Calculated properties

We ran MACE-MPA-0 (machine-learned potential) on Ga2AsBi [P-4m2] and found that its volume of the conventional unit cell (Z = 1) is 113.0 Å³.